Calculated properties

1. Sn2Zn3PtRh (No. 194): r2SCAN density 9.77 g/cc, energy relative to competing phases 10 meV per atom, cohesion energy 3.57 eV per atom, total density of states (TDOS) at EF 0.33 per eV per atom
2. CoMnTiGe (No. 216): r2SCAN+rVV10 calculated lowest direct bandgap 0.448 eV